First-principles data

Formula; Symmetry; Case; Method; Remark; Result
La3Ni2Zn9; Immm; -; r2SCAN; -; "La 5d orbital occupancy per atom 3.0; centre of gravity of the occupied La 5d states with respect to the Fermi energy -2.22 eV; La 4f orbital occupancy per atom 0.2; centre of gravity of the occupied La 4f states with respect to the Fermi energy -1.42 eV; Ni 3d orbital occupancy per atom 9.0; centre of gravity of the occupied Ni 3d states with respect to the Fermi energy -1.55 eV"
Ag2Bi2O4Se2Zr; I4/mmm; (001)-plane biaxial strain: +1.5%, cell clamped out of plane; PBEsol; -; "onset energy of strong light absorption (abs. coeff. 10/μm) 1.520 eV; reflectance R at λ = 589 nm 37.07 %; refractive index at 589 nm 3.879; refractive index at 193 nm 1.846; 193 nm extinction coefficient 1.984"
FeGaIr6; P4/mmm; -; r2SCAN; -; "real part ε1 of the complex permittivity for 633 nm light -15; imaginary part of the dielectric function at 633 nm 45"
BiC2InSc4; P-6m2; -; r2SCAN; -; "shortest Sc–C bond length 2.27 angstrom; shortest Sc–Bi bond length 3.20 angstrom; shortest Sc–In bond length 3.21 angstrom"
C15H10Br2O; P-1; -; r2SCAN+rVV10; -; computed direct gap Eg^dir 4.02 eV
NiPt5; Cmmm; -; r2SCAN; -; formation energy from the elements -0.07 eV per atom
rhombohedral MgTiO3 (0001)/monoclinic MgGeO3 (110) heterostructure; -; -; r2SCAN+rVV10 with HSE06 band edges; -; "barrier height for holes going from MgTiO3 to MgGeO3 0.14 eV; barrier height for electrons going from MgGeO3 to MgTiO3 0.82 eV"
Mo8Nb3Ta; Immm; -; r2SCAN; -; "Fermi-level DOS projected onto Ta 5d orbitals (per eV per Ta atom) 0.34; Fermi-level DOS projected onto Nb 4d orbitals (per eV per Nb atom) 0.37; Fermi-level DOS projected onto Mo 4d orbitals (per eV per Mo atom) 0.34"
Ga2P4SnZn; I-4; -; DD-RSH-CAM with spin-orbit coupling; -; computed E_gap 1.85 eV
F7Np2Rb; Cmmm; -; r2SCAN; -; "shortest Np–F bond length 2.31 angstrom; shortest Rb–F bond length 3.18 angstrom"
Al2PSb; P-4m2; free holes; r2SCAN + spin-orbit coupling; The undoped crystal's own electrons and holes change the coefficient by 10 μV/K or more up to 10¹⁸ per cm³ at 900 K, and the second set's often at heavier doping and lower temperature too. Those values hang on the gap, and on giving electrons and holes the same relaxation time. r2SCAN usually makes a gap too narrow. HSE06 gives these bands a gap of 1.05 eV; "thermopower at 600 K for a doping level of 1e+18 cm⁻³ 524 uV/K; thermopower at 600 K for a doping level of 1e+19 cm⁻³ 336 uV/K; thermopower at 600 K for a doping level of 1e+20 cm⁻³ 190 uV/K; thermopower at 600 K for a doping level of 1e+21 cm⁻³ 103 uV/K"
TaIrGe; F-43m; -; r2SCAN; -; "modulus of elasticity in shear 85.8 GPa; elastic modulus (E) 227 GPa; Poisson ratio (ν) 0.32; volumetric mass density 13.8 g cm⁻³; bulk modulus −V(∂P/∂V) 216 GPa; AU 0.35"
Al3Ba5Ga2Pb; P-6m2; -; r2SCAN; -; "gallium electric field gradient (Vzz) -2.37 ×10²¹ V/m²; Ga-site field-gradient asymmetry parameter 0.00; magnitude of CQ(Ga) 9.81 MHz; highest ν_NQR(Ga) 4.91 MHz; aluminum electric field gradient (Vzz) -1.12 ×10²¹ V/m²; Al-site field-gradient asymmetry parameter 0.58"
Mg5STe4; I-4m2; -; r2SCAN+rVV10; -; "maximum phonon wavenumber 338 1/cm; highest Γ-point LO phonon wavenumber 336 1/cm; ⟨ωph⟩ 175 1/cm; ΘD from the first moment of the phonon DOS 336 K; widest phononic band gap 31 1/cm; vibrational zero-point energy 32.6 meV/atom"
In11O24Sb3; P1; -; r2SCAN; -; net magnetic moment μ 0.00 μB per atom
NaRhS2; P-3m1; -; r2SCAN+D3(BJ)-ATM; -; harmonic average of the effective mass of holes over crystal directions 1.336 m_e
2H-BaMnO3; P63/mmc; neutral O-site vacancy; r2SCAN; -; change in net magnetic moment per vacancy 0.00 μ_B
O7P2Si; P63/m; free holes; r2SCAN + spin-orbit coupling; -; "thermopower at room temperature for a doping level of 1e+18 cm⁻³ 721 uV/K; thermopower at room temperature for a doping level of 1e+19 cm⁻³ 524 uV/K; thermopower at room temperature for a doping level of 1e+20 cm⁻³ 329 uV/K; thermopower at room temperature for a doping level of 1e+21 cm⁻³ 156 uV/K"
CaPdF6; R-3; holes; HSE06 + spin-orbit coupling; The holes are so heavy that they may hop rather than move in bands, which the calculation assumes; "thermopower at room temperature for a doping level of 1e+18 cm⁻³ 838 uV/K; thermopower at room temperature for a doping level of 1e+19 cm⁻³ 639 uV/K; thermopower at room temperature for a doping level of 1e+20 cm⁻³ 441 uV/K; thermopower at room temperature for a doping level of 1e+21 cm⁻³ 241 uV/K"
URu6P4; P-6m2; -; r2SCAN; -; Fermi-level density of states 0.63 per eV per atom
Ca2MgWO6; P21/c; O vacancy, site 4e at 0.26 0.72 0.45; HSE06; further charges may be stable; "(+/2+) CTL above the VBM 3.76 eV; (+/2+) CTL below the CBM 1.09 eV; (0/+) CTL above the VBM 4.27 eV"
Ga2GeO5; C2/m; -; HSEsol; -; cell volume per atom 11.3 Å³/atom
Cu2O5Se2Sr3Y2; I4/mmm; -; r2SCAN; -; formation energy from the elements -2.56 eV per atom
BrCl2In; P1; -; rVV10; -; lowest optical-branch frequency at the BZ center (negative for an imaginary mode) 57.20 1/cm